Simulation summary

L21 AlCu₂Ti, (110) in-plane biaxial strain of +1%; EAM (force field); wavenumber of the lowest-lying optical phonon at the Brillouin zone centre (negative if imaginary) 143.7 1/cm